At the DFT (PBEsol) level, monoclinic Cd3MgTeS3 in Cm shows a unit cell volume of 420.6 Å³ and a number of formula units Z of 2. At the DFT (PBEsol) level, trigonal ordered HgS0.625Te0.375 in P3m1 shows a volume of the unit cell (16 atoms) of 457.1 Å³ and a volume per atom of 28.57 Å³.